r2SCAN+rVV10 predicts that monoclinic Cr2MnSe6 (#12) (at 600 K) (remark: metallic, and in good metals electrons carry most of the heat; the lattice part leaves out scattering by electrons, so may be too high) has a lattice thermal conductivity within one 100 nm grain (a) of 1.3 W/(m K), a lattice thermal conductivity within one 100 nm grain (b) of 3.9 W/(m K) and a lattice thermal conductivity within one 100 nm grain (c) of 1.9 W/(m K).
HSE06 + spin-orbit coupling predicts that free carriers (electrons) in tetragonal Hg3MgTe4 (#121) has a Seebeck coefficient at 600 K (doping 1e+18 per cm³) of -232 μV/K and a Seebeck coefficient at 600 K (doping 1e+19 per cm³) of -92 μV/K.
r2SCAN gives rhombohedral Hf7Ca2O16 (#148) (at 600 K) a lattice thermal conductivity of 2.7 W/(m K), an isotopically pure lattice thermal conductivity of 2.7 W/(m K), a lattice thermal conductivity in 100 nm grains of 2.3 W/(m K), a lattice thermal diffusivity of 0.84 mm²/s, an isochoric heat capacity of 3.16 MJ/(m³ K) and a heat capacity weighted anharmonic linewidth percent of frequency of 6.1.
r2SCAN+rVV10 predicts that monoclinic Sb3TeS6 (#11) has a bulk modulus of 20 GPa.
r2SCAN + spin-orbit coupling gives TaVC2 (R-3m) an orbital moments (spins along a, Ta) of -0.003 μB, an orbital moments (spins along a, V) of 0.002 μB, an orbital moments (spins along [0.50 1 0.14], Ta) of 0.000 μB and an orbital moments (spins along [0.50 1 0.14], V) of -0.002 μB.
HSE06 predicts that tetragonal Zn4SeS2Te (#82) has a computed band gap of 2.49 eV.
rev-vdW-DF2 predicts that monoclinic Ga4In2Te3SSe2 (#8) (remark: doubtful: it includes the strain energy of another functional's geometry) has an energy of formation of -0.41 eV/atom.
HSE06 predicts that monoclinic SnS3 (#11) has a computed band gap of 1.35 eV.
r2SCAN gives orthorhombic HgMgBaF6 (#74) a r2SCAN gap without the coupling of 3.20 eV.
r2SCAN+rVV10 gives copper(111) with a praseodymium hexaboride (111) overlayer, lattice match 2 a work of separation of 2.22 J/m², a shortest distance across of 2.05 Å and a contact potential of -0.795 eV.
r2SCAN+rVV10 gives orthorhombic IrRhSr6 (#38) a unscreened plasma energy of free electrons of 2.55 eV, a least unscreened plasma energy over polarisations of 2.02 eV, a lowest plasmon of 6.10 eV, a plasmonic quality −ε1/ε2 at 633 nm of 0.22, a sunlight absorbed by an opaque piece of 48 % and a daylight through a 10 nm film of 39 %.
r2SCAN+rVV10 predicts that silicon(110) with a rubidium selenide (111) overlayer, lattice match 3 has a work of separation of 0.276 J/m², a shortest distance across of 3.46 Å and an interface dipole of -2.17 eV.
r2SCAN predicts that tetragonal AlGa (#141) has a volume of 16.5 Å³/atom.
r2SCAN predicts that rhombohedral SnCeO4 (#166) (1 + 1 superlattice) has a volume of 12.2 Å³/atom.
r2SCAN+rVV10 gives monoclinic Rb3BS3 (#14) a mean Bader basin volume (Rb) of 28.6 Å³, a mean Bader basin volume (B) of 4.6 Å³ and a mean Bader basin volume (S) of 36.9 Å³.
r2SCAN+rVV10 predicts that monoclinic BaSbI (#11) has a net moment of 0.00 μB/atom.